Calculated properties

At the Boltzmann equation in PET-MAD, on a structure that the potential relaxed and DFT didn't, with Ag's mass set to 23 level, Cu₃AgNa₂O₆ [No. 12] (temperature: 300, mass of: Ag, mass: 23.0) shows a mean lattice thermal conductivity at 300 K by the Boltzmann equation in a learned potential, with one element's mass changed of 11.85 W/(m K), a lattice thermal conductivity in its best direction at 300 K by the Boltzmann equation in a learned potential, with one element's mass changed of 29.15 W/(m K), a lattice thermal conductivity in its worst direction at 300 K by the Boltzmann equation in a learned potential, with one element's mass changed of 2.99 W/(m K), a ratio of the best direction's lattice thermal conductivity to the worst's at 300 K by the Boltzmann equation in a learned potential, with one element's mass changed of 9.74, a mean lattice thermal conductivity with one isotope of each element at 300 K by the Boltzmann equation in a learned potential, with one element's mass changed of 11.94 W/(m K) and a mean width of the phonons, as a share of their frequency, at 300 K by the Boltzmann equation in a learned potential, with one element's mass changed of 2.10 %.